{"formula": "Mn3FeSi4", "sg": "R3, rhombohedral", "xc": "r2SCAN", "density ρ [g/cm³]": 5.96, "energy relative to the most stable decomposition products [meV/atom]": 21, "cohesive energy per atom [eV per atom]": 4.44, "Fermi-level density of states [per eV per atom]": 0.29}
{"formula": "a-Si0.54Mg0.26Ti0.2O1.74", "xc": "r²SCAN+rVV10", "remark": "a learned potential made the glass", "density ρ [g/cm³]": 2.834, "E [GPa]": 86.967, "average cation CN": 4.472, "average bond length d_avg [Å]": 1.809, "formation energy [eV per atom]": -3.029}
{"formula": "ZrNiCu2", "sg": "Cmcm, orthorhombic", "xc": "r2SCAN", "density ρ [g/cm³]": 8.21, "energy relative to the most stable decomposition products [meV/atom]": 78, "cohesive energy per atom [eV per atom]": 4.73, "Fermi-level density of states [per eV per atom]": 0.63}
{"formula": "Mg5Sn3Ge2P10", "sg": "Pna21, orthorhombic", "xc": "r2SCAN", "density ρ [g/cm³]": 3.25, "energy relative to the most stable decomposition products [meV/atom]": 6, "cohesive energy per atom [eV per atom]": 3.40}
{"formula": "Cs2KRbTe2", "sg": "P-4m2, tetragonal", "xc": "r2SCAN", "density ρ [g/cm³]": 3.249, "mean nearest-neighbor separation [Å]": 3.762, "average distance from Rb to its 4 nearest neighbors [Å]": 3.793, "average distance from K to its 4 nearest neighbors [Å]": 3.747}
{"formula": "amorphous Si83Al17 oxide", "xc": "r²SCAN+rVV10", "remark": "a learned potential made the glass", "density ρ [g/cm³]": 2.30}
{"formula": "Ba5Co5O14", "sg": "P-3m1, trigonal", "xc": "r2SCAN", "density ρ [g/cm³]": 6.13, "energy relative to the most stable decomposition products [meV/atom]": -3, "cohesive energy per atom [eV per atom]": 5.13}
{"formula": "Al2TiS4", "sg": "R3m, rhombohedral", "xc": "r²SCAN+rVV10", "density ρ [g/cm³]": 3.02, "energy relative to the most stable decomposition products [meV/atom]": 62, "cohesive energy per atom [eV per atom]": 4.85, "Fermi-level density of states [per eV per atom]": 0.18}
{"formula": "Mn2GeVTe2", "sg": "Cmcm", "xc": "r²SCAN+rVV10", "density ρ [g/cm³]": 6.44, "energy relative to the most stable decomposition products [meV/atom]": 176, "cohesive energy per atom [eV per atom]": 3.80, "Fermi-level density of states [per eV per atom]": 0.40}
{"formula": "Pb9TiO11", "sg": "P4, tetragonal", "xc": "r²SCAN+rVV10", "density ρ [g/cm³]": 9.11, "energy relative to the most stable decomposition products [meV/atom]": 64, "cohesive energy per atom [eV per atom]": 4.58}
{"formula": "LaAsS3", "sg": "P21/m, monoclinic", "xc": "r2SCAN", "remark": "elastically unstable", "density ρ [g/cm³]": 4.47}
{"formula": "Cs2Sb2OTe3", "sg": "P1", "xc": "r2SCAN", "density ρ [g/cm³]": 4.566, "mean nearest-neighbor separation [Å]": 2.586, "a-axis length [Å]": 6.926, "unit-cell parameter b [Å]": 7.533, "c-axis length [Å]": 7.683, "average first-shell bond length around the O site [Å]": 1.986}
{"formula": "NbP", "sg": "Fm-3m", "measured": "NbP (tetragonal, I41md): density 6.5 g/cm³ (298 K)", "xc": "r2SCAN", "density ρ [g/cm³]": 6.33, "cohesive energy per atom [eV per atom]": 5.61, "Fermi-level density of states [per eV per atom]": 0.697}
{"formula": "a-Sb0.55Te0.38Se0.07", "xc": "r²SCAN+rVV10", "remark": "a learned potential made the glass", "density ρ [g/cm³]": 5.919, "E [GPa]": 24.132, "mean number of nearest neighbours": 2.662, "average bond length d_avg [Å]": 2.873, "formation energy [eV per atom]": 0.009}
{"formula": "Ni0.78Hf0.22 metallic glass", "xc": "r2SCAN", "remark": "a learned potential made the glass", "density ρ [g/cm³]": 11.168, "formation energy [eV per atom]": -0.281}
{"formula": "amorphous As13Se87", "xc": "r²SCAN+rVV10", "remark": "a learned potential made the glass", "density ρ [g/cm³]": 4.27}
{"formula": "a-Ge0.24As0.12Te0.64", "xc": "r²SCAN+rVV10", "remark": "a learned potential made the glass", "density ρ [g/cm³]": 5.36}
{"formula": "Sr6Ge2V3O16", "sg": "I4/mmm", "xc": "r2SCAN", "density ρ [g/cm³]": 5.67, "energy relative to the most stable decomposition products [meV/atom]": 69, "cohesive energy per atom [eV per atom]": 5.72, "Fermi-level density of states [per eV per atom]": 0.12}
{"formula": "a-HfScZrOxNy (Hf:Sc:Zr = 64:28:8, O:N = 78:22)", "xc": "r²SCAN+rVV10", "remark": "a learned potential made the glass", "density ρ [g/cm³]": 7.96}
{"formula": "Nb2Rh2AlSb", "sg": "I-42d, tetragonal", "xc": "HSE06", "density ρ [g/cm³]": 8.131, "mean nearest-neighbor separation [Å]": 2.577, "a-axis length [Å]": 6.041, "c-axis length [Å]": 12.10, "mean bond length between the Al site and its 10 nearest neighbours [Å]": 2.838}
{"formula": "NaLaO2", "sg": "R3m", "xc": "r2SCAN", "density ρ [g/cm³]": 4.757, "mean nearest-neighbor separation [Å]": 2.465, "a-axis length [Å]": 3.625, "c-axis length [Å]": 17.84, "mean bond length between the Na site and its 6 nearest neighbours [Å]": 2.719}
{"formula": "a-Ge0.09Si0.29As0.27Se0.35", "xc": "r²SCAN+rVV10", "remark": "a learned potential made the glass", "density ρ [g/cm³]": 3.83}
{"formula": "Y5Al3C4", "sg": "P4/mbm", "xc": "r2SCAN", "density ρ [g/cm³]": 4.56, "energy relative to the most stable decomposition products [meV/atom]": 8, "cohesive energy per atom [eV per atom]": 5.68, "Fermi-level density of states [per eV per atom]": 0.35}
{"formula": "LuNiO3", "sg": "Pnma", "xc": "r²SCAN+U", "density ρ [g/cm³]": 9.09, "energy relative to the most stable decomposition products [meV/atom]": -2, "Fermi-level density of states [per eV per atom]": 0.13}
{"formula": "Nd2Pd2Pb", "sg": "P4/mbm, tetragonal", "xc": "r2SCAN", "density ρ [g/cm³]": 9.74, "energy relative to the most stable decomposition products [meV/atom]": -37, "Fermi-level density of states [per eV per atom]": 0.55}
{"formula": "CaZr5C3", "sg": "P4/mmm, tetragonal", "xc": "r2SCAN", "density ρ [g/cm³]": 5.51, "energy relative to the most stable decomposition products [meV/atom]": 310, "cohesive energy per atom [eV per atom]": 6.36, "Fermi-level density of states [per eV per atom]": 0.65}
{"formula": "PrNi3Ge2", "sg": "P6/mmm, hexagonal", "xc": "r2SCAN", "density ρ [g/cm³]": 8.26, "energy relative to the most stable decomposition products [meV/atom]": 111, "Fermi-level density of states [per eV per atom]": 0.63}
{"formula": "Hf2NbSe6", "sg": "C2/m", "xc": "rev-vdW-DF2", "density ρ [g/cm³]": 7.020, "mean nearest-neighbor separation [Å]": 2.640, "a-axis length [Å]": 16.48, "unit-cell parameter b [Å]": 3.636, "c-axis length [Å]": 7.617, "∠(a, c) of the conventional cell [degrees]": 106.8}
{"formula": "amorphous Fe80P13C7", "xc": "r2SCAN", "remark": "a learned potential made the glass", "density ρ [g/cm³]": 7.17}
{"formula": "a-Nb0.65La0.18Bi0.12Si0.05O2.175", "xc": "r²SCAN+rVV10", "remark": "a learned potential made the glass", "density ρ [g/cm³]": 5.296, "E [GPa]": 68.206, "average cation CN": 5.984, "average bond length d_avg [Å]": 2.131, "formation energy [eV per atom]": -2.901}
{"formula": "CaLa3Ga4", "sg": "Pmmn, orthorhombic", "xc": "PBEsol", "density ρ [g/cm³]": 5.82, "Fermi-level density of states [per eV per atom]": 0.77}
{"formula": "MoNi3As3", "sg": "Amm2", "xc": "r²SCAN+rVV10", "density ρ [g/cm³]": 8.42, "energy relative to the most stable decomposition products [meV/atom]": 56, "cohesive energy per atom [eV per atom]": 4.54, "Fermi-level density of states [per eV per atom]": 0.49}